compound  symmetry  functional  result
ordered SrZr0.5Ti0.5O3  Fm-3m  MACE-MPA-0 (machine-learned potential)  conventional cell volume 538.5 Å³; number of atoms in the cell 40
Ta5Ge3  I4/mcm  MS2  unit-cell volume (32 atoms) 517.4 Å³; volume per atom 16.17 Å³
ErV3O9  C2/c  r2SCAN+U  unit cell volume (Z = 4) 934.4 Å³
zircon-type ScVO4  I4_1/amd  SG4  cell volume V (24 atoms) 280.1 Å³
In2CdS4  Fd-3m  DFT (PBEsol)  unit-cell volume (56 atoms) 1280 Å³
ZnCd7SeTe7  Pmm2  DFT (PBEsol)  unit cell volume 522.4 Å³; number of formula units Z 1
Mg2AgAlPo4  I-42m  DFT (r2SCAN)  volume of the conventional unit cell (16 atoms) 565.8 Å³
MgHg2Se2S  P1  B3PW91  conventional cell volume (12 atoms) 329.2 Å³; volume per atom 27.43 Å³
ordered In0.5Al0.5P0.5As0.5  Pmn2_1  DFT (PBEsol)  cell volume (8 atoms) 192.5 Å³
InPS3  Immm  rSCAN  cell volume V 494.7 Å³; number of atoms in the cell 20
ZrNiCuIn  F-43m  DFT (PBEsol)  volume of the conventional unit cell 247.9 Å³; number of formula units Z 4
PbPdO4  P2/m  DFT (r2SCAN)  conventional cell volume 73.14 Å³; number of formula units Z 1
LiLuO2  I4_1/amd  r2SCAN+rVV10  unit cell volume (Z = 4) 186.6 Å³
brannerite-type MgV2O6  C2/m  DFT (LDA)  unit cell volume (18 atoms) 188.5 Å³; volume per atom 10.47 Å³
In7P6Sb  Cm  PET-OMAD-S (machine-learned potential)  unit cell volume 742.6 Å³; number of atoms in the cell 28; volume per atom 26.52 Å³
Ge2Si  P-62m  DFT (PBEsol)  unit-cell volume 157.7 Å³; number of atoms in the cell 9
Ni4AlB4  Immm  DFT (r2SCAN)  volume of the conventional unit cell 154.8 Å³; number of atoms in the cell 18
Ag4Al  I4/m  DFT (r2SCAN)  cell volume 167.8 Å³; number of formula units Z 2
NaSe  C2/m  PET-OMAD-S+D3(BJ) (machine-learned potential)  cell volume (8 atoms) 177.0 Å³
VCo2Si  Fm-3m  DFT (PBE)  unit cell volume (Z = 4) 183.6 Å³
AgRuF6  R-3  r2SCAN+rVV10  conventional cell volume (hexagonal axes, Z = 3) 332.6 Å³; volume per atom 13.86 Å³
AgIn4  I4/m  DFT (r2SCAN)  conventional cell volume 239.4 Å³; number of atoms in the cell 10
Ba2Fe2OSe2F2  I4/mmm  CHGNet 0.3.0 (machine-learned potential)  unit cell volume 361.3 Å³; number of atoms in the cell 18; volume per atom 20.07 Å³
ReCoOs  Ama2  DFT (r2SCAN)  cell volume (12 atoms) 156.7 Å³